orthorhombic Mg₂MnGa₃ (space group Cmcm) by r2SCAN meta-GGA -> formation energy relative to the convex hull 0.0 meV atom⁻¹, E_coh per atom 2.73 eV/atom, total DOS at the Fermi energy 0.32 per eV per atom, γ_bare 4.56 mJ/(mol K²), calculated density 5.11 g/cm3